Calculated properties

Within DFT (r2SCAN), Ca4AsSeSCl in I-4m2 (-1% uniaxial strain along [100]) is found to have a frequency of the lowest Γ-point optical mode (negative values denote imaginary frequencies) of 93.82 cm-1, an average ε_∞ of 5.268 and a directionally averaged long-wavelength refractive index of 2.295. Within DFT (r2SCAN), BiYF6 in Fm-3m is found to have a frequency of the lowest Γ-point optical mode (negative values denote imaginary frequencies) of 12.56 cm-1, an average ε_∞ of 2.131, a directionally averaged long-wavelength refractive index of 1.460 and a birefringence Δn (n_e − n_o) of 0.000.